First-principles data

## CsBaYCl6 (P-31c)
r2SCAN+rVV10 results
ΔE_hull: 88 meV atom⁻¹
cohesive energy E_c: 4.38 eV per atom
ρ_calc: 2.82 g/cm3

## CoMoHf2 (P4/mmm)
r2SCAN + spin-orbit coupling results
orbital moment of Co for c-axis magnetisation: 0.066 μ_B
m_orb(Co) for M ∥ a: 0.064 μ_B

## W2InAgO8(110) (P2/c), outermost layer O, subsurface O, WO, In and O
r2SCAN results
surface energy per unit area: 0.51 J m-2

## ZnHg2O3 (Pc)
r2SCAN+rVV10 results
ρ_calc: 9.97 g/cm3
energy relative to competing phases: 22 meV atom⁻¹
cohesive energy E_c: 2.78 eV per atom

## Cu2Sr2S3 (C2/m)
r2SCAN + spin-orbit coupling results
r2SCAN gap with SOC: 1.02 eV

## Cd2HgCs2Te3S (C2), temperature: 300
r2SCAN results
c-axis lattice thermal conductivity at room temperature from the Boltzmann transport equation with r2SCAN: 0.21 W m⁻¹ K⁻¹

## cubic CuBr(110)/orthorhombic AlGaN2(100) [wurtzite (11-20)] junction
r2SCAN+rVV10 with HSE06 band edges results
hole barrier from CuBr into AlGaN2: 0.84 eV
electron barrier from AlGaN2 into CuBr: -1.36 eV

## NaMg3Al6Si6O31B3H4 (R3m)
r2SCAN results
remark: signs depend on the cell's orientation
nonlinear optical coefficient d33: 0.53 pm/V
nonlinear optical coefficient d22: 0.31 pm/V
nonlinear optical coefficient d31: -0.06 pm/V

## MnW7 (R-3m)
r2SCAN results
closest W–Mn contact distance: 2.70 angstrom
W–W nearest-neighbor distance: 2.72 angstrom

## Ta6W (R-3), (21-31) surface
PBEsol results
WF: 4.84 eV

## Al14Mg3O24 (Cm), p-type transport
HSE06 + spin-orbit coupling results
remark: The holes are so heavy that they may hop rather than move in bands, which the calculation assumes
thermoelectric power (TEP) at 900 K with doping of 1e+18 per cubic centimetre: 756 μV/K
thermoelectric power (TEP) at 900 K with doping of 1e+19 per cubic centimetre: 558 μV/K
thermoelectric power (TEP) at 900 K with doping of 1e+20 per cubic centimetre: 358 μV/K
thermoelectric power (TEP) at 900 K with doping of 1e+21 per cubic centimetre: 150 μV/K

## HoP5 (P21/m), electrons
HSE06 results
(S²σ/τ)_max at room temperature: 3.9 ×10¹⁰ W/(m K² s)
(S²σ/τ)_max at T = 600 K: 10 ×10¹⁰ W/(m K² s)
(S²σ/τ)_max at T = 900 K: 20 ×10¹⁰ W/(m K² s)

## ZrNbTc (P4/nmm)
r2SCAN results
ρ_calc: 8.69 g/cm3
energy relative to competing phases: 14 meV atom⁻¹
DOS(E_F): 0.80 per eV per atom

## Cs2Ga2P2S9 (Pmn21)
r2SCAN+rVV10 results
closest P–S contact distance: 1.96 angstrom
closest Ga–S contact distance: 2.22 angstrom
closest Cs–S contact distance: 3.51 angstrom

## Ti2Mo6CN3 (C2)
r2SCAN-L results
N(E) within ~0.4 eV of E_F: 0.479 states/eV per atom

## Pm5Re2O12 (C2/m)
r2SCAN shifted to the HSE06 gap results
refractive index extrapolated to infinite wavelength: 2.47
electronic contribution to the dielectric constant: 6.12
index of refraction n for 589 nm light: 2.21
Δn (long-wavelength limit): 0.895
birefringence at 589 nm: 0.166
absorption threshold for vertical transitions at α = 1 μm⁻¹: 1.31 eV